First-principles data

crystal & symmetry & functional & remark & r2SCAN energy of CH4 fragments coadsorbed on neighboring sites [eV] \\
\hline
cubic Co6Sc12Te (110) & #204 & r²SCAN & on (110), next to Co and Sc & -1.13 \\